We ran r2SCAN+rVV10 on CsK2Tl3I6 (#12) and found that its electrons per atom (filled shells, Tl 6p) is 0.9, its electrons per atom (filled shells, I 5p) is 5.5 and its band centre from the valence band top (filled shells, I 5p) is -1.14 eV.

We ran HSE06 + SOC on AlGaN (93.75% Al)/AlGaN (75% Al) (substrate: GaN(0001)) and found that its electron barrier from the first layer into the second is -0.323 eV, its computed first layer's gap is 4.930 eV and its computed second layer's gap is 4.544 eV.